Within r²SCAN+rVV10, Sr4YTe5 (space group I4/m, No. 87) is found to have a resistivity times mean free path along worst axis of 49.5 ×10⁻¹⁶ Ω m².
Li2Mg2NiRhIn2 (space group P-4m2) was studied in DFT (r2SCAN), where its resistivity times mean free path along worst axis equals 11.8 ×10⁻¹⁶ Ω m².
NbVFe2 (space group P4/mmm, No. 123) was studied in DFT (r2SCAN), where its resistivity times mean free path along worst axis equals 12.1 ×10⁻¹⁶ Ω m² and its spin polarisation of current equals 31 %.
TiFePd2 (space group P4/mmm) was studied in DFT (r2SCAN), where its resistivity times mean free path along worst axis equals 14.7 ×10⁻¹⁶ Ω m² and its spin polarisation of current equals -45 %.
Ir2AuBe3 (space group P4/mmm) was studied in DFT (r2SCAN), where its resistivity times mean free path along worst axis equals 20.6 ×10⁻¹⁶ Ω m².
SrPdAs2 (space group Cmcm, No. 63) was studied in DFT (r2SCAN), where its resistivity times mean free path along worst axis equals 49.8 ×10⁻¹⁶ Ω m².
Within DFT (r2SCAN), Fe2Ni5Al (space group I4/mmm) is found to have a resistivity times mean free path along worst axis of 13.2 ×10⁻¹⁶ Ω m² and a spin polarisation of current of 49 %.
Within DFT (r2SCAN), Tm2Ni12P7 (space group P-6, No. 174) is found to have a resistivity times mean free path along worst axis of 60.2 ×10⁻¹⁶ Ω m².
Ba3Sr2Ag3 (space group Cmcm, No. 63) was studied in DFT (r2SCAN), where its resistivity times mean free path along worst axis equals 43.4 ×10⁻¹⁶ Ω m² and its spin polarisation of current equals -23 %.
Ca2Ga3Ge (space group Cm) was studied in DFT (r2SCAN), where its resistivity times mean free path along worst axis equals 27.5 ×10⁻¹⁶ Ω m².
Within r²SCAN+rVV10, Sr2NiCuSb2 (space group P-6m2, No. 187) is found to have a resistivity times mean free path along worst axis of 165 ×10⁻¹⁶ Ω m².
Within r²SCAN+rVV10, TaNb2VSe8 (space group R3m, No. 160) is found to have a resistivity times mean free path along worst axis of 912 ×10⁻¹⁶ Ω m² and a spin polarisation of current of 13 %.
TiCr3Ge2C2 (space group P3m1, No. 156) was studied in DFT (r2SCAN), where its resistivity times mean free path along worst axis equals 35.5 ×10⁻¹⁶ Ω m² and its spin polarisation of current equals 16 %.
TaWMo (space group Fmm2, No. 42) was studied in DFT (r2SCAN), where its resistivity times mean free path along worst axis equals 10.0 ×10⁻¹⁶ Ω m².
Within DFT (r2SCAN), La4Co2Ag5 (space group P2/m, No. 10) is found to have a resistivity times mean free path along worst axis of 29.9 ×10⁻¹⁶ Ω m² and a spin polarisation of current of 41 %.
Within DFT (r2SCAN), Ba3Pt8Cu (space group R3m) is found to have a resistivity times mean free path along worst axis of 17.6 ×10⁻¹⁶ Ω m².